At the rev-vdW-DF2 level, the Ag-Cu-Al compound AgCuAl (#216) shows a volume of 17.3 Å^3/atom.
At the r2SCAN level, HP-Bi2O3 shows a total magnetic moment per atom of 0.00 Bohr magnetons per atom.
According to r2SCAN, FeRhIr (Amm2) has a largest site-resolved magnetic moment of 3.17 Bohr magnetons, a net magnetization of 0.00 T, an absolute spin polarisation at the Fermi level of 0.0 % and an energy change from FM to the most stable non-FM ordering of -94 meV per magnetic atom.
According to r2SCAN+D3, BiICl2 (#62) has a largest principal effective mass of holes of 2.39 m₀, a hole density-of-states effective mass of 3.97 m₀, an energy separation to the next band at the valence band maximum of 0.00 eV, a minimum splitting between the top two valence bands near the VBM of 0.00 eV and a limited DOS effective mass of electrons of 1.68 m₀.
According to LDA, the yttrium indium nitride YInN2 (#115) has a ΔEf of -0.98 eV/atom.
At the r2SCAN+rVV10 level, MoO2(OH) (#1) shows a calculated density of 4.61 g/cm3 and an E_coh of 5.10 eV/atom.
According to r2SCAN, cubic KMnF3 has a total magnetic moment per atom of 0.00 Bohr magnetons per atom.
According to r2SCAN+rVV10, the lutetium iridium carbide LuIrC (#123) has a total magnetic moment per atom of 0.00 Bohr magnetons per atom.
At the r2SCAN level, the actinium platinum phosphide AcPtP (#198) shows a calculated density of 10.92 g/cm3, a ΔE vs. competing phases of 98 meV atom⁻¹ and an E_coh of 5.59 eV/atom.
At the r2SCAN+rVV10 level, delafossite SmCuO2 (remark: 4f moments left out) shows a total magnetic moment per atom of 0.00 Bohr magnetons per atom.
At the PET-MAD level, Hf4N5 (I4/m) (temperature: 1600) shows a mean CLTE, 300 K to 1600 K (MD, universal potential) of 8.8 10⁻⁶/K and a thermal expansion anisotropy (max − min over the cell axes) from 300 K to 1600 K in MD with a universal interatomic potential of 4.9 10⁻⁶/K.
According to r2SCAN, the palladium indium arsenide Pd5InAs (#123) has a rigidity modulus of 59 GPa and an E of 158 GPa.